Crystal; Space group; Method; Result
monoclinic InGa3P4; Cm, monoclinic; MACE-MPA-0 (machine-learned potential); unit cell volume (16 atoms) 357.1 Å³
tetragonal CdMg3O4; P-4m2, tetragonal; r2SCAN; "volume of the conventional unit cell 102.9 Å³; number of formula units Z 1"
monoclinic CaAuO2; C2/m, monoclinic; MACE-MPA-0 (machine-learned potential); volume of the conventional unit cell (Z = 4) 232.6 Å³
rhombohedral GdTlS2; R-3m, rhombohedral; r2SCAN; volume of the conventional unit cell (hexagonal axes, Z = 3) 321.8 Å³